Calculated properties

RbMgFe$_{2}$Br$_{8}$ [P1, triclinic]; r2SCAN+U+rVV10; electron effective mass at 20° from the normal to the ac plane: 7.9 m_e; m$_{e}$* at 20° from a: 8.9 m_e
Rb2PtTe2 [Immm]; r2SCAN+rVV10; effective mass of electrons along the crystallographic a axis: 0.28 m_e; electron effective mass along b: 0.40 m_e; c-axis electron effective mass: 7.4 m_e
Lu$_{2}$TiO$_{5}$ [Cmcm, orthorhombic]; r²SCAN; effective mass of electrons along the crystallographic a axis: 3.2 m_e; c-axis electron effective mass: 6.9 m_e; electron effective mass along b: 10 m_e
SnMoF$_{6}$ [C2/m, monoclinic]; r2SCAN+U; electron effective mass along b: 5.5 m_e
Rb$_{3}$TeSe [P$\bar{6}$, hexagonal]; r2SCAN+rVV10; c-axis electron effective mass: 0.12 m_e
CrTiVO$_{6}$ [P4$_{2}$nm, tetragonal]; r2SCAN+U; in-plane (ab) electron effective mass: 2.1 m_e; c-axis electron effective mass: 1.5 m_e
CsMgCl$_{3}$ [P6$_{3}$/mmc, hexagonal]; r2SCAN+rVV10; in-plane (ab) electron effective mass: 0.39 m_e; c-axis electron effective mass: 0.35 m_e
Rb$_{3}$Ca$_{2}$NpO$_{6}$ [C2/m, monoclinic]; r²SCAN; effective mass of electrons along the crystallographic a axis: 7.0 m_e; electron effective mass along b: 10 m_e
AgIn(SO$_{4}$)$_{2}$ [C2/m, monoclinic]; r²SCAN; electron effective mass along b: 0.43 m_e; effective mass m$_{n}$* for electrons 12° away from [101]: 0.51 m_e; effective mass m$_{n}$* for electrons 18° away from [10$\bar{1}$]: 0.59 m_e
Rb5LaO4 [Pmmn]; r2SCAN+rVV10; effective mass of electrons along the crystallographic a axis: 0.48 m_e; electron effective mass along b: 0.48 m_e; c-axis electron effective mass: 0.50 m_e
PbMnO$_{3}$ [C2/c, monoclinic]; r2SCAN+U; electron effective mass along b: 5.6 m_e; m$_{e}$* (7° from [001]): 5.7 m_e; electron effective mass m* along a direction tilted 7° from the reciprocal axis a*: 9.9 m_e
ordered Na$_{0.5}$Li$_{0.5}$TlF$_{4}$ [P2/m, monoclinic]; r²SCAN; electron effective mass along b: 0.45 m_e; m$_{e}$* (5° from [001]): 0.46 m_e; electron effective mass m* along a direction tilted 5° from the reciprocal axis a*: 0.64 m_e